Calculated properties

Task: estimate the DFT (PBEsol) result for trigonal Ga2AlNP2 (space group P3m1, #156).
Answer: volume of the conventional unit cell (6 atoms) 102.4 Å³ and volume per atom 17.06 Å³

Task: estimate the r²SCANh result for monoclinic Mg7Cd8SnSi16P32 (space group P2, #3).
Answer: volume of the conventional unit cell (Z = 1) 1347 Å³

Q: What does r2SCAN meta-GGA give for jadeite (NaAlSi2O6) (space group C2/c, #15)?
A: The volume of the conventional unit cell (Z = 4) is 402.4 Å³.

Task: estimate the SevenNet-0+D3(BJ) (machine-learned potential) result for triclinic SiGe3N4O2 (space group P1, #1).
Answer: volume of the conventional unit cell (10 atoms) 133.2 Å³

Q: What does MACE-MPA-0 (machine-learned potential) give for RhNi2Co3 (space group P4/mmm)?
A: The volume of the conventional unit cell (Z = 1) is 69.70 Å³ and the volume per atom is 11.62 Å³.

Q: What does r2SCAN meta-GGA give for triclinic AcPd4H6 (space group P1, #1)?
A: The volume of the conventional unit cell (Z = 1) is 124.0 Å³.

Q: What does r²SCAN+rVV10 give for hexagonal YZr2Te3 (space group P-6m2, #187)?
A: The volume of the conventional unit cell (6 atoms) is 153.7 Å³.

Q: What does r2SCAN meta-GGA give for tetragonal Re2Os2IrAl5 (space group P4mm, #99)?
A: The volume of the conventional unit cell (Z = 2) is 275.6 Å³.

Q: What does PET-OMat-S (machine-learned potential) give for MgTiIrIn (space group F-43m)?
A: The volume of the conventional unit cell is 270.1 Å³, the number of atoms in the cell is 16 and the volume per atom is 16.88 Å³.

Q: What does DFT (PBEsol) give for cubic Cu3SbTe4 (space group P-43m, #215)?
A: The volume of the conventional unit cell (8 atoms) is 217.1 Å³.

Task: estimate the r²SCAN+rVV10 result for orthorhombic RbUZrTe5 (space group Pmma, #51).
Answer: volume of the conventional unit cell (16 atoms) 546.2 Å³

Task: estimate the DFT (PBEsol) result for InGa5N6 (space group Cm).
Answer: volume of the conventional unit cell 288.1 Å³, number of formula units Z 2 and volume per atom 12.00 Å³

Task: estimate the r2SCAN meta-GGA result for orthorhombic AgNb14O36 (space group Immm, #71).
Answer: volume of the conventional unit cell 1440 Å³ and number of atoms in the cell 102

Q: What does DFT (PBEsol) give for VCoB3 (space group Cmcm)?
A: The volume of the conventional unit cell is 152.6 Å³, the number of atoms in the cell is 20 and the volume per atom is 7.630 Å³.

Q: What does MS1 give for IrSn2 (space group Fm-3m)?
A: The volume of the conventional unit cell (Z = 4) is 254.4 Å³.

Q: What does r²SCAN+SOC give for tetragonal PtZn3 (space group I4/mmm, #139)?
A: The volume of the conventional unit cell (8 atoms) is 111.2 Å³.

Task: estimate the r²SCAN+U result for monoclinic Ag2CoCl6 (space group P2_1/c, #14).
Answer: volume of the conventional unit cell 426.2 Å³ and number of atoms in the cell 18

Task: estimate the DFT (PBEsol) result for tetragonal NaP (space group P4/mmm, #123).
Answer: volume of the conventional unit cell 34.20 Å³, number of atoms in the cell 2 and volume per atom 17.10 Å³

Q: What does r²SCAN+rVV10 give for tetragonal NaLa5S8 (space group I-4, #82)?
A: The volume of the conventional unit cell is 661.4 Å³ and the number of atoms in the cell is 28.

Task: estimate the r2SCAN meta-GGA result for Mg2PdHg (space group Fm-3m).
Answer: volume of the conventional unit cell (16 atoms) 283.8 Å³

Task: estimate the r2SCAN meta-GGA result for orthorhombic KScBr4 (space group Cmc2_1, #36).
Answer: volume of the conventional unit cell 797.8 Å³, number of formula units Z 4 and volume per atom 33.24 Å³

Q: What does r2SCAN meta-GGA give for orthorhombic Ti2NbCo9 (space group Cmmm, #65)?
A: The volume of the conventional unit cell is 271.0 Å³ and the number of atoms in the cell is 24.

Q: What does DFT (PBEsol) give for tetragonal YAuCuSi2 (space group I-4m2, #119)?
A: The volume of the conventional unit cell (Z = 2) is 165.9 Å³ and the volume per atom is 16.59 Å³.

Q: What does r²SCAN+rVV10 give for trigonal NaSrPuCl6 (space group P-31c, #163)?
A: The volume of the conventional unit cell is 524.9 Å³ and the number of formula units Z is 2.